- delafossite CuAlO2 (space group R-3m), (10-10) biaxial strain, ε = +0.5%: AM05+U calculated Eg^dir 3.378 eV
- Ba2ZnSn (space group P21/m), (010) facet, 9.6 Å thick: HISS calculated Eg^dir 0.379 eV
- SnPt3S3Se5 (space group Pm), +1% biaxial strain in the (001) plane: HSE06+D3(BJ) calculated Eg^dir 1.219 eV
- Ruddlesden-Popper Ba2SnO4 (space group I4/mmm), +0.8% biaxial strain in the (001) plane: DD-RSH-CAM calculated Eg^dir 6.013 eV
- MgCd2HgS4 (space group I-42m), +1.6% uniaxial strain along [100], other dimensions held: PBE0-1/3 calculated Eg^dir 3.329 eV, median of the optical transition energies 8.149 eV
- Be2BO3H (space group R-3c), (0001) biaxial strain, ε = -3%: HSEsol calculated Eg^dir 7.690 eV
- Li3MoO3F3 (space group R3), (0001) biaxial strain, ε = +1%: HSE06 calculated Eg^dir 5.729 eV
- SrZrN2 (space group P4/nmm), in the unit cell of SrTiN2: GW (G₀W₀@PBE) calculated Eg^dir 1.912 eV
- K3Mg2F7 (space group I4/mmm), (001) biaxial strain, ε = -2%: PBEsol calculated Eg^dir 7.082 eV
- InAl4Sb5 (space group I-4), (100) surface, 19.7 Å film: r2SCAN calculated Eg^dir 0.686 eV
- Mg3BN3 (space group P63/m), (0001) facet, 11.2 Å thick: sX-LDA calculated Eg^dir 2.776 eV
- LuInOSe2 (space group P4/nmm): DSH calculated Eg^dir 1.635 eV
- chalcopyrite AgAlS2: r2SCANh calculated Eg^dir 3.188 eV [lab value: band gap 3.13 eV (chalcopyrite)]
- half-Heusler TiPtGe (space group F-43m), (110) biaxial strain, ε = -1.5%: DSH+SOC calculated Eg^dir 2.296 eV
- CsKNaAs (space group P-3m1), in the unit cell of CsKNaP: r2SCAN+D3(BJ) calculated Eg^dir 0.497 eV
- chalcopyrite MgSiP2, +0.5% uniaxial deformation along [100]: r2SCAN calculated Eg^dir 1.598 eV [lab value: unstrained MgSiP2 (chalcopyrite, I-42d): band gap 2.03 eV]